At the r²SCAN level, monoclinic Ca₂LaTaO₆ [Pc] shows a vibrational free energy F_vib at T = 50 K of 58 meV/atom, a vibrational free energy F_vib at T = 100 K of 56 meV/atom, a vibrational free energy F_vib at T = 200 K of 45 meV/atom, a vibrational free energy F_vib at T = 298 K of 26 meV/atom, a vibrational free energy F_vib at T = 600 K of -69 meV/atom and a vibrational free energy F_vib at T = 1000 K of -253 meV/atom.

At the r2SCAN+U level, monoclinic VPO₄·2H₂O [P2₁/c] shows a local magnetic moment on V of 1.55 Bohr magnetons.

According to HSE, interstitial Sn in Zn2SnSe4 [I-4] (remark: further charges may be stable) has a transition level (+4/+3) above E_v of 0.30 eV, a transition level (+4/+3) below E_c of 1.47 eV, a transition level (+2/0) above E_v of 1.33 eV and a transition level (+2/0) below E_c of 0.44 eV.

At the r2SCAN+U level, triclinic V₇(PO₄)₆ [P-1] shows a largest on-site spin moment (sphere-integrated) of 2.23 Bohr magnetons.

At the r²SCAN level, Ni2RhCu2 [C2/m] shows a local magnetic moment on Ni of 0.72 Bohr magnetons, a local magnetic moment on Rh of 0.59 Bohr magnetons and a local magnetic moment on Cu of 0.06 Bohr magnetons.

At the r2SCAN with HSE06 band edges level, S on N's site in Hf2N2S [P-3m1] (in the growth that favours it most) shows a defect formation energy at mid-gap of 1.60 eV.

At the r²SCAN level, Ag8Sb5As3S16 [P1] shows a ∂E_g/∂p of -58.7 meV/GPa, a calculated band gap volume deformation potential of 2.36 eV, a calculated logarithmic volume derivative of the minimum direct bandgap of 2.13 eV and a bulk modulus −V(∂P/∂V) of 40.1 GPa.

At the r²SCAN level, La2RhIn [Cmcm] shows an intensity reflection coefficient at 450 nm of 46 %, an intensity reflection coefficient at 550 nm of 47 %, an intensity reflection coefficient at 633 nm of 48 % and an intensity reflection coefficient at 650 nm of 48 %.

At the r2SCAN+U level, V 2p3/2 core electrons in tetragonal NbVO₄ [I4₁md] shows a binding energy with respect to the top of the valence band of 514.60 eV.

At the rVV10 level, a freestanding sheet of monoclinic HfVS₂Se₂ [Pm] (thickness of 2 layers) shows a cleavage energy of 0.5 J/m².

At the r2SCAN+U level, rhombohedral Ni₂FeRhO₆ [R3] shows a stiffness coefficient c15 of 7.0 GPa.

At the r2SCAN+rVV10 level, orthorhombic ScInS₃ [Cmc2₁] (for T = 600 K) shows a median mean free path (MFP) of heat-conducting phonons of 25 nm, a κ-weighted median phonon speed of 2.2 km s⁻¹ and a median τ of heat-carrying phonons of 8.0 ps.

At the r2SCAN+rVV10 with HSE06 band edges level, arsenic on the sulfur site (AsS) in monoclinic TiS₃ (titanium trisulphide) [P2₁/m] (lattice site 2e (0.03, 0.25, 0.82), growth environment where the defect forms most readily) (remark: further charges may be stable) shows a defect formation energy at mid-gap of 1.79 eV.

At the r2SCAN shifted to the HSE06 gap level, CaMn2As2 [I4/mmm] shows a refractive index at 589 nm (E ⊥ c) of 3.75 and a refractive index for 589 nm light polarised parallel to the c-axis of 4.47.

According to r²SCAN, tetragonal CuZn₂GaS₄ [I-42m] has a V_zz(S) of 5.68 ×10²¹ V/m², a η_Q(S) of 0.56, a size of the S NMR quadrupolar coupling C_Q of 9.54 MHz and a highest S NQR frequency of 5.01 MHz.

According to r²SCAN, rhombohedral CuInF₆ [R-3] has an average net Bader charge per Cu atom of 1.81 e, an average net Bader charge per In atom of 2.25 e and an average net Bader charge per F atom of -0.68 e.

At the mBEEF level, LiLuSTe [P3m1] shows a m_e* of 0.79 mₑ.

According to r2SCAN+rVV10, monoclinic Pb(SH)Br [C2/m] has a mean Bader basin volume V_Bader of Pb of 25.1 Å^3, a mean Bader basin volume V_Bader of H of 5.5 Å^3, a mean Bader basin volume V_Bader of S of 27.9 Å^3 and a mean Bader basin volume V_Bader of Br of 34.9 Å^3.

According to HSE, orthorhombic LaScO₂Se [Cmcm] has a calculated electronic band gap of 3.1 eV.

According to r2SCAN and r2SCAN+rVV10, monoclinic Al₃AsTe₃ [Cm] has a largest linear electro-optic coefficient of 4.46 pm/V, a (n³r)_max of 95.1 pm/V and a maximum electro-optic figure of merit n³r/ε (ε along the field) of 9.33 pm/V.

According to r²SCAN, MgSiO3 post-perovskite [Cmcm] has a calculated smallest valence-to-conduction band separation at the same k-point of 6.02 eV. Measurements on MgSiO3 (enstatite, Pbca) find a band gap of 8.8 eV (300 K, normal-incidence specular reflectance).

At the mTASK level, Hf2ZrSSe5 [Cm] (+2% biaxial strain in the (001) plane) shows a calculated electronic band gap of 1.7 eV.

According to r²SCAN, Sr3Ni2Al7 [R-3m] has a bare Drude plasma energy of 4.28 eV, a lowest principal unscreened plasma frequency of 4.07 eV, a lowest plasmon excitation energy of 13.12 eV, a −ε_1/ε_2 at 633 nm of 0.22, a percentage of solar radiation absorbed by an opaque slab of 38 % and a daylight transmittance of a 10 nm film of 31 %.

According to r2SCAN+SOC, Co2Ni3Ir [Cmmm] has a Co orbital moment for magnetization along the b axis of 0.067 Bohr magnetons and an orbital moment μ_L of Co for spins parallel to the c axis of 0.088 Bohr magnetons.

According to r2SCAN+rVV10, P4/nmm HfSiS(001)/Fm-3m GeTe(110) (remark: this method failed a lab check: work of separation) has a separation work of 0.346 J/m².

At the r2SCAN+U level, monoclinic K₄U₃Si₄O₁₇ [C2/m] shows a V_zz(Si) of 1.92 ×10²¹ V/m² and a η_Q(Si) of 0.60.

According to HSE, orthorhombic CaInAlS₄ [Cmcm] has a calculated smallest valence-to-conduction band separation at the same k-point of 2.54 eV and a calculated E_gap with SO coupling of 2.54 eV.

According to r2SCAN+rVV10, Cs5Sb2Br12 [C2/m] has a V_zz(Sb) of -1.25 ×10²¹ V/m², a η_Q(Sb) of 0.17, a size of the Sb NMR quadrupolar coupling C_Q of 16.4 MHz and a highest Sb NQR frequency of 4.89 MHz.

At the r²SCAN level, YSc4Zn5 [P4/mmm] shows a shear modulus of 47.3 GPa, a Young's modulus E of 118 GPa, a Poisson's ratio ν of 0.25, a density of 5.13 g/cc, a bulk modulus −V(∂P/∂V) of 78.5 GPa and an elastic anisotropy (universal index) of 1.1.

According to r²SCAN, monoclinic Ga₃BNAs₃ [Cm] has a volume per atom of 18 Å^3/atom.

According to DD-RSH-CAM, monoclinic B₅P₂AsSb₂ [C2] has a calculated electronic band gap of 1.7 eV.

According to r2SCAN+rVV10, C40H24F4N2O8Rh2 [P-1] has an average net Bader charge per N atom of -1.24 e, an average net Bader charge per H atom of 0.09 e, an average net Bader charge per Rh atom of 1.10 e, an average net Bader charge per C atom of 0.26 e, an average net Bader charge per O atom of -1.17 e and an average net Bader charge per F atom of -0.69 e.